formula	space group	theory	result
GaRh<sub>2</sub>V	Pmmn	r2SCAN	calculated bandgap 0.00 eV
LiSmGe	P-62m	r2SCAN	α<sub>s</sub> (opaque sample) 52 %; luminous transmittance T<sub>lum</sub> for a 10 nm thin film 20 %; width of the hyperbolic frequency range 0.00 eV; ⟨ε<sub>2</sub>^inter⟩ (800–2500 nm) 13
RbLaW<sub>2</sub>O<sub>8</sub> (rubidium lanthanum tungstate)	C2/m	r2SCAN	frequency of the highest polar LO mode 943 cm^-1
Pd5Ag2Au5	C2/m	r2SCAN	small-sphere absorption in water over the 400–700 nm range 20 μm²/μm³; small-sphere absorption in water over the 700–1350 nm range 5.4 μm²/μm³